Compound, Space group, Theory, Average volume per atom [Å³/atom]
Ir2B3, P63/mmc, r²SCAN, 10.2